First-principles data

crystal & space group & method & result \\
\hline
V2Pt9Ga & P4/mmm & r2SCAN & ω_p 3.54 eV; rms Fermi velocity ⟨v_F²⟩^(1/2) 3.64 ×10⁵ m/s; ρλ 15.6 ×10⁻¹⁶ Ω m²; minimum plasma frequency 2.44 eV; largest principal plasma frequency 3.98 eV; resistivity–mean free path product along the best axis 12.7 ×10⁻¹⁶ Ω m² \\
monoclinic ZrTeS & Pm & r2SCAN+rVV10 & ω_p 2.91 eV; rms Fermi velocity ⟨v_F²⟩^(1/2) 3.98 ×10⁵ m/s; ρλ 27.4 ×10⁻¹⁶ Ω m²; minimum plasma frequency 0.68 eV; largest principal plasma frequency 4.31 eV; resistivity–mean free path product along the best axis 14.3 ×10⁻¹⁶ Ω m² \\
monoclinic Y3Sc2 & C2/c & r2SCAN & ω_p 2.46 eV; rms Fermi velocity ⟨v_F²⟩^(1/2) 2.71 ×10⁵ m/s; ρλ 23.7 ×10⁻¹⁶ Ω m²; minimum plasma frequency 2.17 eV; largest principal plasma frequency 2.95 eV; resistivity–mean free path product along the best axis 16.9 ×10⁻¹⁶ Ω m² \\
monoclinic Sc6SbSe3 & P21/m & r2SCAN & ω_p 1.64 eV; rms Fermi velocity ⟨v_F²⟩^(1/2) 1.96 ×10⁵ m/s; ρλ 38.9 ×10⁻¹⁶ Ω m²; minimum plasma frequency 1.33 eV; largest principal plasma frequency 2.04 eV; resistivity–mean free path product along the best axis 27.5 ×10⁻¹⁶ Ω m² \\
monoclinic Y2RhSn & P21/m & r2SCAN & ω_p 2.59 eV; rms Fermi velocity ⟨v_F²⟩^(1/2) 3.88 ×10⁵ m/s; ρλ 30.0 ×10⁻¹⁶ Ω m²; minimum plasma frequency 1.77 eV; largest principal plasma frequency 3.53 eV; resistivity–mean free path product along the best axis 17.0 ×10⁻¹⁶ Ω m² \\
rhombohedral Y2PSe & R-3m & r2SCAN & ω_p 4.56 eV; rms Fermi velocity ⟨v_F²⟩^(1/2) 7.48 ×10⁵ m/s; ρλ 18.3 ×10⁻¹⁶ Ω m²; minimum plasma frequency 3.84 eV; largest principal plasma frequency 4.88 eV; resistivity–mean free path product along the best axis 16.1 ×10⁻¹⁶ Ω m² \\
tetragonal V3Cr2Rh & P4/mmm & r2SCAN & ω_p 3.52 eV; rms Fermi velocity ⟨v_F²⟩^(1/2) 2.59 ×10⁵ m/s; ρλ 13.0 ×10⁻¹⁶ Ω m²; minimum plasma frequency 3.39 eV; largest principal plasma frequency 3.59 eV; resistivity–mean free path product along the best axis 12.5 ×10⁻¹⁶ Ω m² \\
cubic BaNi3P3 & Pm-3n & r2SCAN & ω_p 3.92 eV; rms Fermi velocity ⟨v_F²⟩^(1/2) 3.92 ×10⁵ m/s; ρλ 14.1 ×10⁻¹⁶ Ω m² \\